{"formula": "Th3N4", "sg": "R-3m", "xc": "BLYP", "unit cell volume (hexagonal axes) [Å³]": 374.0, "number of formula units Z": 3}
{"formula": "Ni4P2Ta", "sg": "P42/mnm, No. 136", "xc": "r2SCAN", "cell volume [Å³]": 161.1, "number of formula units Z": 2}
{"formula": "Ga2InN6Sc3", "sg": "C2, No. 5", "xc": "LDA", "unit cell volume [Å³]": 255.3, "number of atoms in the cell": 24}
{"formula": "FeSb2Sc6", "sg": "P-62m, No. 189", "xc": "SCAN", "unit-cell volume [Å³]": 195.0, "number of formula units Z": 1}
{"formula": "Ba2GaNi", "sg": "Cmcm, No. 63", "xc": "r2SCAN", "unit-cell volume (16 atoms) [Å³]": 605.8}
{"formula": "CrHf31N16", "sg": "Pm", "xc": "r2SCAN", "unit-cell volume (48 atoms) [Å³]": 729.1}
{"formula": "MgPbS4SnZn", "sg": "P2/m, No. 10", "xc": "BEEF-vdW", "conventional cell volume [Å³]": 175.9, "number of atoms in the cell": 8, "volume per atom [Å³]": 21.99}
{"formula": "C15 Laves phase BaPd2", "sg": "Fd-3m, No. 227", "xc": "PET-OMat-S (machine-learned potential)", "volume of the conventional unit cell [Å³]": 536.1, "number of atoms in the cell": 24}
{"formula": "CdCl2", "sg": "R-3m, No. 166", "xc": "LDA", "unit cell volume (hexagonal axes) [Å³]": 205.2, "number of atoms in the cell": 9, "volume per atom [Å³]": 22.80}
{"formula": "AlAu2Mg", "sg": "P4/mmm, No. 123", "xc": "PBEsol", "conventional cell volume (4 atoms) [Å³]": 65.81}
{"formula": "MoCoB", "sg": "Pnma", "xc": "r2SCAN", "unit-cell volume (12 atoms) [Å³]": 120.7, "volume per atom [Å³]": 10.06}
{"formula": "Co3Fe2Y", "sg": "P6/mmm, No. 191", "xc": "PBE", "unit-cell volume (6 atoms) [Å³]": 84.96}
{"formula": "Cu2Gd", "sg": "Imma, No. 74", "xc": "PET-OMat-S (machine-learned potential)", "unit cell volume (Z = 4) [Å³]": 219.4}
{"formula": "AsCdISr", "sg": "R-3m, No. 166", "xc": "PET-OMat-S+D3(BJ) (machine-learned potential)", "volume of the unit cell (hexagonal axes) [Å³]": 765.9, "number of formula units Z": 6, "volume per atom [Å³]": 31.91}
{"formula": "RbS2Sb", "sg": "P-1, No. 2", "xc": "MACE-MPA-0 (machine-learned potential)", "unit cell volume (Z = 4) [Å³]": 514.5}
{"formula": "Al31C32SbV64", "sg": "P-6m2, No. 187", "xc": "r2SCAN", "unit-cell volume (128 atoms) [Å³]": 1517}
{"formula": "Al4CaNi", "sg": "Pmma, No. 51", "xc": "r2SCAN", "volume of the conventional unit cell [Å³]": 209.0, "number of atoms in the cell": 12, "volume per atom [Å³]": 17.42}
{"formula": "Hf3SiO8", "sg": "Immm", "xc": "r2SCAN", "remark": "doubtful", "volume of the unit cell (Z = 2) [Å³]": 268.6, "volume per atom [Å³]": 11.19}
{"formula": "Sr3BiO6", "sg": "R-3", "xc": "r2SCAN", "cell volume V (hexagonal axes) [Å³]": 1049, "number of atoms in the cell": 60}
{"formula": "Ge3PtS2Se2", "sg": "Imm2, No. 44", "xc": "PBE", "unit cell volume (Z = 2) [Å³]": 318.2}
{"formula": "InAlSb2", "sg": "P3m1", "xc": "PET-OMat-S (machine-learned potential)", "cell volume V (8 atoms) [Å³]": 266.3}
{"formula": "elpasolite AgBr6Cs2Sc", "xc": "r2SCAN", "conventional cell volume [Å³]": 1338, "number of atoms in the cell": 40}
{"formula": "CaMnSi2O6", "sg": "C2/c", "xc": "r2SCAN", "unit cell volume (40 atoms) [Å³]": 460.8}
{"formula": "Pb2SSe", "sg": "P4/mmm, No. 123", "xc": "MACE-MPA-0 (machine-learned potential)", "cell volume V [Å³]": 115.3, "number of atoms in the cell": 4}